r²SCAN+U predicts that SrFe3O(PO4)3 in No. 11 has a rms displacement along one axis at 0 K (Sr) of 0.042 Å, a rms displacement along one axis at 0 K (Fe) of 0.040 Å, a rms displacement along one axis at 0 K (P) of 0.040 Å and a rms displacement along one axis at 0 K (O) of 0.059 Å. HSE gives Ca2Zr7O16 in No. 2 a theoretical least direct gap of 5.56 eV and a theoretical band gap with spin-orbit coupling of 5.47 eV.